Calculated properties

## tetragonal Mg2SeS in P-4m2, tetragonal
DFT-r2SCAN results
maximum directional lattice thermal conductivity at 300 K from the Boltzmann transport equation with r2SCAN: 22.08 W/(m K)